Simulation summary

OZr3 (R32), Co interstitial by LDA -> binding energy Eb of one inserted Co atom -1.04 eV, relaxation volume of one Co interstitial 11.0 Å³, change in the cell's net magnetic moment due to a single cobalt interstitial 0.00 Bohr magnetons
N2S2Sr5 (C2/m) by r2SCAN and r2SCAN+rVV10 -> ε∞ 5.15, ionic contribution to the dielectric constant 9.99, index of refraction (n) 2.27, optical birefringence 0.062, reflectivity below the band gap 0.151, electronic contribution to the polarizability 31.0 Å³ per formula unit
Na4UO5 (I4/m) by r2SCAN shifted to the HSE06 gap -> zero-frequency electronic refractive index 1.81, ε∞ 3.29, refractive index n (λ = 589 nm) 1.85, birefringence Δn at long wavelengths 0.081, refractive-index anisotropy at 589 nm 0.078, V-number 31
Rb2CmTe3O12 (C2/m) by r2SCAN shifted to the HSE06 gap -> zero-frequency electronic refractive index 1.92, ε∞ 3.69, refractive index n (λ = 589 nm) 2.06, birefringence Δn at long wavelengths 0.145, refractive-index anisotropy at 589 nm 0.331, photon energy at which the direct absorption coefficient reaches 1 μm⁻¹ 1.69 eV